compound & symmetry & system & theory & Sommerfeld coefficient γ [mJ/(mol K²)] \\
\hline
Pd$_4$GeSi & P4/mmm & - & PBEsol+DMFT & 5.172 \\
SnVS$_3$Se & P3m1 & - & PBEsol+DMFT & 44.424 \\
ZrCoNiSi$_2$ & I$\bar{4}$m2 & uniaxial [001] strain of -2% & PBEsol+DMFT & 16.490 \\
VPd$_2$Ag & Cmmm & - & PBEsol+DMFT & 12.096 \\
RuCo$_3$Ag & R3m & - & PBEsol+DMFT & 48.255 \\
CoPtNi$_4$ & Pm & - & PBEsol+DMFT & 116.40 \\
CrCo$_3$ & I4/mmm & +1% biaxial strain in (001), no Poisson relaxation & PBEsol+DMFT & 29.256 \\
Mg$_4$RhPd$_2$Ag & R$\bar{3}$m & - & PBEsol+DMFT & 8.232 \\
Rh$_4$AuIn$_3$ & P4/mmm & - & PBEsol+DMFT & 10.712 \\
Ni$_2$GeS$_4$ & Fd$\bar{3}$m & - & PBEsol+DMFT & 22.806 \\
Co4Ni & Immm & -1.2% biaxial strain in the (100) plane & PBEsol+DMFT & 73.05 \\
CsCl-type NiAl & - & shear strain of +6.75% between the [001] and [110] directions & PBEsol+DMFT & 1.982 \\